First-principles data

r²SCAN with HSE06 band edges gives the Mg_Ga defect in CuPt-ordered Ga₀.₅Al₀.₅As a transition level above valence band (0/-1) of 0.04 eV and a transition level below conduction band (0/-1) of 1.67 eV.